* delafossite silver iron oxide in #166: r2SCAN+U shifted to the HSE06 gap n$_o$(589 nm) 2.71, refractive index n$_c$ at 589 nm 2.56
* thallium terbium actinium telluride (Tl$_3$TbAc$_2$Te$_6$) in #12: r2SCAN+rVV10 (remark: 4f levels left out) computed minimum direct band gap 1.84 eV, bandgap calculated with spin–orbit coupling (SOC) 1.12 eV, computed spin-orbit-corrected direct band-gap energy 1.62 eV
* WMo2Se2Te4 in P-6m2: HSE06 computed E$_{gap}$ 0.9 eV
* lanthanum tin telluride (La$_3$SnTe$_2$) in #15: r2SCAN+rVV10 modulus of rigidity 30.6 GPa, elastic modulus (E) 77.7 GPa, Poisson's ratio (μ) 0.27, volumetric mass density 6.34 g/cm^3, bulk modulus B 55.9 GPa, A$_U$ 2.3
* MgZrRh$_2$ intermetallic in #225: r2SCAN PDOS(E$_F$) of zirconium 4d orbitals per eV per atom of Zr 0.35, PDOS(E$_F$) of rhodium 4d orbitals per eV per atom of Rh 0.17
* grattarolaite (Fe$_3$O$_7$P): r2SCAN+U electric field gradient V$_{zz}$ at Fe -6.41 ×10²¹ V/m², asymmetry parameter η of the Fe EFG tensor 0.02, electric field gradient V$_{zz}$ at P 2.15 ×10²¹ V/m², asymmetry parameter η of the P EFG tensor 0.00
* tantalum manganese silicide (Ta$_2$Mn$_3$Si) in #166: PBEsol cell volume per atom 13 A^3/atom
* polar orthorhombic hafnium dioxide in #29, Vac$_{Hf}$-H$_{i}$ complex: r2SCAN (remark: the host may rearrange around v_Hf–H_i(0)) charge-state transition level (0/-1) referenced to the VBM 0.83 eV